Calculated properties

Cs2GeCl6 (space group Fm-3m), interstitial Ge by r2SCAN+rVV10 with HSE06 band edges (remark: further charges may be stable) -> no-phonon line energy for electron trapping by the defect in charge state +3 1.83 eV